DFT results

- InAlS3 (C2/m): LDA unit cell volume 439.7 Å³, number of formula units Z 4, volume per atom 21.98 Å³
- zircon-type lutetium arsenate: PBE unit cell volume 315.3 Å³, number of atoms in the cell 24, volume per atom 13.14 Å³
- BaPbTi2O6 (Amm2): PBEsol unit cell volume 250.1 Å³, number of atoms in the cell 20
- AuPSe₂ (Pm): r²SCAN+D3(BJ) cell volume 98.12 Å³, number of atoms in the cell 4
- intermetallic Eu₃La₂Ir₃Al₂ (I2₁3): PBE+U volume of the unit cell (40 atoms) 1011 Å³, volume per atom 25.28 Å³
- Ti₄VN₄ (titanium vanadium nitride) (I4/m): r²SCAN unit cell volume (18 atoms) 183.1 Å³
- BiSn₅Se₆ (bismuth tin selenide) (C2/m): r²SCAN+rVV10 unit-cell volume 647.8 Å³, number of atoms in the cell 24
- Ba₂FeWO₆ (barium iron tungsten oxide) (Immm): r²SCAN+U cell volume 272.0 Å³, number of formula units Z 2